{"formula": "monoclinic C6H4N6O8Pb3", "sg": "C2/c", "xc": "r2SCAN+rVV10", "bulk over shear modulus": 3.04, "longitudinal sound speed [km/s]": 3.20, "transverse sound speed [km/s]": 1.53, "mean sound speed [km/s]": 1.72, "Debye temperature [K]": 230, "minimum lattice thermal conductivity [W/(m K)]": 0.70}
{"formula": "CaPb", "sg": "P4/mmm", "xc": "r²SCAN", "remark": "metallic, and in good metals electrons carry most of the heat", "bulk over shear modulus": 1.76, "longitudinal sound speed [km/s]": 3.14, "transverse sound speed [km/s]": 1.79, "mean sound speed [km/s]": 1.99, "Debye temperature [K]": 191, "minimum lattice thermal conductivity [W/(m K)]": 0.39}
{"formula": "MgZrZn10", "sg": "Pmmm", "xc": "r²SCAN", "remark": "metallic, and in good metals electrons carry most of the heat", "bulk over shear modulus": 1.73, "longitudinal sound speed [km/s]": 4.96, "transverse sound speed [km/s]": 2.83, "mean sound speed [km/s]": 3.15, "Debye temperature [K]": 375, "minimum lattice thermal conductivity [W/(m K)]": 0.95}
{"formula": "cubic TaAl12", "sg": "Im-3", "xc": "r²SCAN", "remark": "metallic, and in good metals electrons carry most of the heat", "bulk over shear modulus": 2.97, "longitudinal sound speed [km/s]": 5.65, "transverse sound speed [km/s]": 2.73, "mean sound speed [km/s]": 3.06, "Debye temperature [K]": 355, "minimum lattice thermal conductivity [W/(m K)]": 0.93}